Calculations on cubic SiN$_{2}$ [Pa$\bar{3}$, No. 205] with hybrid DFT (HSE06) yield a theoretical direct gap E$_{g}$^dir of 7.34 eV. Calculations on cubic BiKCs$_{2}$F$_{6}$ [Fm$\bar{3}$m, No. 225] with DFT (r2SCAN) (remark: has imaginary modes) yield an ε$_{∞}$ of 2.29, a n of 1.51, a Δn of 0.000, a sub-gap reflectivity R of 0.042, an electronic polarizability volume of 15.9 Å³ per formula unit and a highest polar longitudinal optical phonon frequency of 400 1/cm. With DFT (r2SCAN), we obtain for orthorhombic GaPtRuMg [Pmmm, No. 47] a reflectance (λ = 450 nm) of 52 %, a reflectance (λ = 550 nm) of 53 %, a reflectance (λ = 633 nm) of 49 % and a reflectance (λ = 650 nm) of 49 %. Calculations on orthorhombic InS(101)/monoclinic BaBiO$_{3}$(001) with r2SCAN+rVV10 with HSE06 band edges yield a valence band offset (InS relative to BaBiO$_{3}$) of -0.41 eV and a conduction band offset (InS relative to BaBiO$_{3}$) of 0.89 eV. With PET-OMAD-S (machine-learned potential), we obtain for Cu6PbWTe8 [F-43m] (remark: without LO-TO splitting) a top zone-centre optical mode of 228 1/cm. Calculations on eta-carbide-type Cu$_{3}$Ti$_{3}$O with DFT (r2SCAN) yield a magnetization M of 0.20 μB per atom. Calculations on orthorhombic CdCu$_{2}$Nd$_{2}$ [Cmmm, No. 65] with DFT (r2SCAN) yield a wavenumber shift per unit pressure of the highest-lying mode of 3.3 cm-1/GPa, a −d ln ω$_{max}$/d ln V of 1.08, a minimum mode Grüneisen parameter for frequencies at or above 50 cm-1 of 1.08 and a B$_{0}$ of 60 GPa. With DFT (r2SCAN), we obtain for rhombohedral NbCaO$_{3}$ [R$\bar{3}$c, No. 167] a theoretical band-gap energy of 0.00 eV. With DFT (r2SCAN), we obtain for Cu7In3 [P-1] an elastic stiffness C44 of 47.1 GPa, an elastic stiffness C55 of 41.2 GPa, an elastic stiffness C66 of 52.2 GPa, an elastic stiffness C14 of -3.0 GPa, an elastic stiffness C15 of 0.0 GPa and an elastic stiffness C16 of 6.4 GPa. With DFT (r2SCAN), we obtain for NaAgPdF6 [P-31c] a convex hull distance ΔE$_{hull}$ of 6 meV/atom, a cohesive energy per atom of 3.32 eV per atom and a calculated density of 4.59 g cm⁻³. Calculations on electrons in Cs2LiScI6 [P-3m1] with r2SCAN + spin-orbit coupling yield a Seebeck coefficient S at T = 300 K and doping concentration 1e+18 cm⁻³ of -614 μV/K, a Seebeck coefficient S at T = 300 K and doping concentration 1e+19 cm⁻³ of -417 μV/K, a Seebeck coefficient S at T = 300 K and doping concentration 1e+20 cm⁻³ of -234 μV/K and a Seebeck coefficient S at T = 300 K and doping concentration 1e+21 cm⁻³ of -100 μV/K. Calculations on monoclinic HgYCsI$_{6}$ [C2, No. 5] with r2SCAN+rVV10 yield a heat of formation of -1.18 eV per atom. With a learned potential, on slabs that it relaxed and DFT didn't, we obtain for Sr3V2O8 [R-3m] a weighted surface energy ⟨γ⟩ from the Wulff construction (slabs optimised with an ML potential, not with DFT) of 0.80 J/m^2, a fractional contribution of the dominant facet family to the Wulff surface area, using MLFF-relaxed rather than DFT-relaxed slabs of 48 %, a flatness of the Wulff polyhedron based on surface slabs relaxed only with a machine-learned force field of 1.09, an equilibrium crystal shape (ECS) elongation from MLFF-relaxed slabs without DFT relaxation of 1 and a Wulff shape sphericity (MLIP-relaxed slabs, no DFT relaxation) of 0.94. Calculations on rhombohedral NaHoS$_{2}$(10$\bar{1}$4)/orthorhombic Sb$_{2}$S$_{3}$(100) with r2SCAN+rVV10 with HSE06 band edges (remark: 4f levels left out) yield a valence band offset (NaHoS$_{2}$ relative to Sb$_{2}$S$_{3}$) of 0.0741 eV and a conduction band offset (NaHoS$_{2}$ relative to Sb$_{2}$S$_{3}$) of 1.40 eV. Calculations on kagome Sn$_{6}$V$_{6}$Lu with DFT (r2SCAN) yield a volume-normalized absorption cross section of a small nanosphere in water (400–700 nm) of 14 μm²/μm³ and a volume-normalized absorption cross section of a small nanosphere in water (700–1350 nm) of 5.6 μm²/μm³. Calculations on tetragonal ordered Hf$_{0.5}$Ti$_{2.5}$Mn$_{2}$ [P4/mmm, No. 123] with DFT (r2SCAN) yield a reflectance (λ = 450 nm) of 48 %, a reflectance (λ = 550 nm) of 47 %, a reflectance (λ = 633 nm) of 49 % and a reflectance (λ = 650 nm) of 49 %. With hybrid DFT (HSE06), we obtain for cubic AlPdZrMg [F$\bar{4}$3m, No. 216] a theoretical band-gap energy of 0.00 eV. With r2SCAN+rVV10, we obtain for KPrS2 [R-3m] a u$_{rms}$ of K along c at 298 K of 0.112 Å, an rms displacement of K perpendicular to c at 298 K of 0.128 Å, a u$_{rms}$ of Pr along c at 298 K of 0.102 Å, an rms displacement of Pr perpendicular to c at 298 K of 0.082 Å, a u$_{rms}$ of S along c at 298 K of 0.099 Å and an rms displacement of S perpendicular to c at 298 K of 0.094 Å. With DFT (r2SCAN), we obtain for tetragonal GaNi$_{2}$YSi [P4/nmm, No. 129] an electron-phonon coupling parameter λ$_{ep}$ of 0.43, a percentage of the electron-phonon coupling constant λ from the three lowest branches of 26 %, a superconducting critical temperature T$_{c}$ of 0.49 K, a T$_{c}$ (anisotropic) of 0.53 K, a T$_{c}$^McMillan of 0.57 K and an Allen–Dynes T$_{c}$ of 0.57 K. With DFT (r2SCAN), we obtain for monoclinic AlMgCaPN$_{4}$ [Pc, No. 7] a mean atomic volume of 11.8 Å3/atom. Calculations on triclinic NiCu$_{2}$AgCl$_{6}$ [P$\bar{1}$, No. 2] with r2SCAN+U yield an average Ag Bader charge of 0.70 e, an average Cu Bader charge of 0.80 e, an average Ni Bader charge of 1.18 e and an average Cl Bader charge of -0.58 e. With DFT-PBEsol, we obtain for Ba2SrHgO4 [P2/m] a CBM effective mass of 0.37 m₀. Calculations on HfTiNi2Si2 [Amm2] (+3% biaxial strain in the (001) plane) with DFT (r2SCAN) (remark: doubtful: the average over energy may be far from the value at the Fermi level itself, and can even change the other way) yield an electronic DOS in a window of about ±0.2 eV centered on the Fermi energy of 0.588 states/eV per atom. Calculations on hole transport in monoclinic CaBaSiS$_{4}$ [P2$_{1}$/m, No. 11] with r2SCAN + spin-orbit coupling yield a Seebeck coefficient S at T = 300 K and doping concentration 1e+18 cm⁻³ of 582 μV/K, a Seebeck coefficient S at T = 300 K and doping concentration 1e+19 cm⁻³ of 385 μV/K, a Seebeck coefficient S at T = 300 K and doping concentration 1e+20 cm⁻³ of 203 μV/K and a Seebeck coefficient S at T = 300 K and doping concentration 1e+21 cm⁻³ of 57 μV/K. Calculations on CsGaHP3O10 [C2] with DFT (r2SCAN) yield a refractive index with the optical electric field at polar angle 58° from the z-axis and azimuthal angle 0° from the x-axis of 1.542, a refractive index for light polarized along the b axis of 1.547 and a refractive index with the optical electric field at polar angle 32° from the z-axis and azimuthal angle 180° from the x-axis of 1.566. With DFT (r2SCAN), we obtain for orthorhombic IrCoLaAsP [C222, No. 21] a calculated density of 9.235 g cm⁻³, a mean nearest-neighbor separation of 2.484 Å, a unit cell dimension a of 5.458 Å, a b of 11.95 Å, a c lattice constant of 5.471 Å and an average Co-site bond length (4 nearest neighbors) of 2.346 Å. Calculations on monoclinic TiGe$_{2}$O$_{6}$ [C2/c, No. 15] with DFT (r2SCAN) yield a theoretical band-gap energy of 3.81 eV. With DFT (r2SCAN), we obtain for TiW3 [Fm-3m] an absorptive part of the interband relative permittivity at 0.5 eV of 67, an absorptive part of the interband relative permittivity at 0.75 eV of 26, an absorptive part of the interband relative permittivity at 1 eV of 16, an absorptive part of the interband relative permittivity at 1.25 eV of 20, an absorptive part of the interband relative permittivity at 1.5 eV of 24 and an absorptive part of the interband relative permittivity at 2 eV of 21. Calculations on orthorhombic CdBa$_{2}$As$_{2}$ [Cmc2$_{1}$, No. 36] with r2SCAN+rVV10 yield a ΔE(VB1–VB2) of 0.11 eV. With CHGNet 0.3.0 (machine-learned potential), we obtain for hexagonal ordered Mo$_{0.5}$W$_{0.5}$N$_{2}$ [P$\bar{6}$m2, No. 187] (ε$_{biax}$ = +3% in the (11$\bar{2}$0) plane) a mean atomic volume of 9.8 Å3/atom. Calculations on hexagonal ZnTi$_{2}$N [P6$_{3}$/mmc, No. 194] with AM05 yield a lowest optical phonon frequency at Γ (imaginary shown as negative) of 89.16 1/cm. Calculations on $\mathrm{Se_{Te}}$ in rhombohedral SiAsTe$_{3}$ [R$\bar{3}$, No. 148] (under the most favorable growth conditions for the defect) with r2SCAN+rVV10 with HSE06 band edges yield a formation energy with the Fermi level at midgap of 0.33 eV.